Simulation summary

Ba2Mg12Ag5 (R-3m) was studied in r²SCAN, where its interband contribution to ε2 at 3 eV equals 6.9 and its interband contribution to ε2 at 5 eV equals 2.0.
Within r²SCAN, CuZnSb2 (P-3m1) is found to have an interband contribution to ε2 at 0.5 eV of 46, an interband contribution to ε2 at 0.75 eV of 68, an interband contribution to ε2 at 1 eV of 46, an interband contribution to ε2 at 1.25 eV of 23, an interband contribution to ε2 at 1.5 eV of 18 and an interband contribution to ε2 at 2 eV of 14.
Ba3ScIn4 (No. 123) was studied in r²SCAN, where its interband contribution to ε2 at 3 eV equals 8.3 and its interband contribution to ε2 at 5 eV equals 6.1.
Within r2SCAN+rVV10, BaAgInBi2 (No. 119) is found to have an interband contribution to ε2 at 3 eV of 18 and an interband contribution to ε2 at 5 eV of 6.1.
Within r²SCAN, PtCu2Au5 (No. 55) is found to have an interband contribution to ε2 at 0.5 eV of 79, an interband contribution to ε2 at 0.75 eV of 44, an interband contribution to ε2 at 1 eV of 37, an interband contribution to ε2 at 1.25 eV of 20, an interband contribution to ε2 at 1.5 eV of 17 and an interband contribution to ε2 at 2 eV of 13.
Within r2SCAN+rVV10, RbSrSnSe3 (No. 63) is found to have an interband contribution to ε2 at 0.5 eV of 0.00, an interband contribution to ε2 at 0.75 eV of 0.00, an interband contribution to ε2 at 1 eV of 0.00, an interband contribution to ε2 at 1.25 eV of 0.00, an interband contribution to ε2 at 1.5 eV of 0.00 and an interband contribution to ε2 at 2 eV of 0.48.
ordered SrMg0.2Zn0.8 (No. 123) was studied in r²SCAN, where its interband contribution to ε2 at 0.5 eV equals 71, its interband contribution to ε2 at 0.75 eV equals 37, its interband contribution to ε2 at 1 eV equals 17, its interband contribution to ε2 at 1.25 eV equals 10, its interband contribution to ε2 at 1.5 eV equals 10 and its interband contribution to ε2 at 2 eV equals 11.
YPt10Bi (No. 47) was studied in r²SCAN, where its interband contribution to ε2 at 0.5 eV equals 115, its interband contribution to ε2 at 0.75 eV equals 67, its interband contribution to ε2 at 1 eV equals 48, its interband contribution to ε2 at 1.25 eV equals 38, its interband contribution to ε2 at 1.5 eV equals 30 and its interband contribution to ε2 at 2 eV equals 24.
Within r²SCAN, Sc4GaC2As (No. 187) is found to have an interband contribution to ε2 at 3 eV of 6.7 and an interband contribution to ε2 at 5 eV of 8.4.
Within r²SCAN, La4RhPt2 (No. 12) is found to have an interband contribution to ε2 at 0.5 eV of 46, an interband contribution to ε2 at 0.75 eV of 32, an interband contribution to ε2 at 1 eV of 26, an interband contribution to ε2 at 1.25 eV of 24, an interband contribution to ε2 at 1.5 eV of 21 and an interband contribution to ε2 at 2 eV of 14.
delafossite PdRhO2 was studied in r²SCAN, where its interband contribution to ε2 at 3 eV equals 9.3 and its interband contribution to ε2 at 5 eV equals 4.5.
Ru2VGa (No. 123) was studied in r²SCAN, where its interband contribution to ε2 at 0.5 eV equals 10, its interband contribution to ε2 at 0.75 eV equals 6.5, its interband contribution to ε2 at 1 eV equals 20, its interband contribution to ε2 at 1.25 eV equals 26, its interband contribution to ε2 at 1.5 eV equals 25 and its interband contribution to ε2 at 2 eV equals 39.
La2Ag4Zn3In (No. 115) was studied in r²SCAN, where its interband contribution to ε2 at 3 eV equals 7.4 and its interband contribution to ε2 at 5 eV equals 5.4.
Within r²SCAN, YPt2In (No. 38) is found to have an interband contribution to ε2 at 0.5 eV of 46, an interband contribution to ε2 at 0.75 eV of 48, an interband contribution to ε2 at 1 eV of 36, an interband contribution to ε2 at 1.25 eV of 34, an interband contribution to ε2 at 1.5 eV of 33 and an interband contribution to ε2 at 2 eV of 18.
Y2Rh5B2Sb (No. 127) was studied in r²SCAN, where its interband contribution to ε2 at 0.5 eV equals 40, its interband contribution to ε2 at 0.75 eV equals 31, its interband contribution to ε2 at 1 eV equals 26, its interband contribution to ε2 at 1.25 eV equals 24, its interband contribution to ε2 at 1.5 eV equals 20 and its interband contribution to ε2 at 2 eV equals 17.
MgHf2Cu2 (No. 127) was studied in r²SCAN, where its interband contribution to ε2 at 3 eV equals 11 and its interband contribution to ε2 at 5 eV equals 6.2.
BaNiSn3 (No. 107) was studied in r²SCAN, where its interband contribution to ε2 at 0.5 eV equals 47, its interband contribution to ε2 at 0.75 eV equals 44, its interband contribution to ε2 at 1 eV equals 23, its interband contribution to ε2 at 1.25 eV equals 23, its interband contribution to ε2 at 1.5 eV equals 27 and its interband contribution to ε2 at 2 eV equals 22.
Within r²SCAN, CaGa6Al2 (No. 71) is found to have an interband contribution to ε2 at 3 eV of 18 and an interband contribution to ε2 at 5 eV of 4.1.
Within r²SCAN, La4P3O4 (No. 38) is found to have an interband contribution to ε2 at 3 eV of 5.9 and an interband contribution to ε2 at 5 eV of 5.4.
Within r2SCAN+rVV10, Ba3Zn2Bi4 (No. 12) is found to have an interband contribution to ε2 at 3 eV of 14 and an interband contribution to ε2 at 5 eV of 6.9.
LaIrSbO (No. 129) was studied in r²SCAN, where its interband contribution to ε2 at 3 eV equals 8.2 and its interband contribution to ε2 at 5 eV equals 9.9.
MgZr4Rh5 (P4/mmm) was studied in r²SCAN, where its interband contribution to ε2 at 3 eV equals 13 and its interband contribution to ε2 at 5 eV equals 12.
Within r2SCAN+rVV10, La4P2TeS (No. 10) is found to have an interband contribution to ε2 at 0.5 eV of 9.1, an interband contribution to ε2 at 0.75 eV of 7.8, an interband contribution to ε2 at 1 eV of 3.8, an interband contribution to ε2 at 1.25 eV of 1.8, an interband contribution to ε2 at 1.5 eV of 0.99 and an interband contribution to ε2 at 2 eV of 1.1.
NbW2MoB4 (No. 38) was studied in r²SCAN, where its interband contribution to ε2 at 3 eV equals 14 and its interband contribution to ε2 at 5 eV equals 15.